Within GGA-PBEsol, Ag$_{2}$S$_{3}$Mo$_{3}$O$_{16}$ (C2) is found to have an atomic volume of 14.0 Å3/atom. Pd6AuSn (P4/mmm) was studied in r²SCAN, where its atomic volume equals 15.8 Å3/atom.